First-principles data

Within r²SCAN, Au7Ge [Fm-3m] is found to have a cell volume of 564.8 Å³ and a number of atoms in the cell of 32.

Within r²SCAN, ZnGa$_{6}$Al$_{2}$ [P$\bar{6}$m2] is found to have a unit cell volume of 154.0 Å³, a number of atoms in the cell of 9 and a volume per atom of 17.11 Å³.